{"compound": "U2NiIr3", "space_group": "P63/mmc", "method": "r²SCAN", "shear elastic modulus [GPa]": 61, "E [GPa]": 167}
{"compound": "Y3CoGa3", "space_group": "C2/m", "method": "r²SCAN", "shear elastic modulus [GPa]": 46.4, "E [GPa]": 115, "lateral contraction ratio ν": 0.24, "volumetric mass density [g/cc]": 5.88, "K [GPa]": 74.0, "universal anisotropy index (5G_V/GR + KV/KR − 6)": 0.14}